Simulation summary

Ge, substitutional B (BGe)
functional: HSE
(0/-) charge transition level above the VBM: 0.01 eV
(0/-) charge transition level below the CBM: 0.75 eV
lab value: Ge (Fd-3m): defect level above the valence band 0.0104 eV (for B, acceptor, Ge site), defect level above the valence band 0.01 eV (for B, acceptor ionization energy)